Simulation summary

Task: estimate the optB86b-vdW result for B6CrNbTa4 in P2/m.
Answer: D(E) averaged from about 0.4 eV below to about 0.4 eV above EF 0.306 states/eV per atom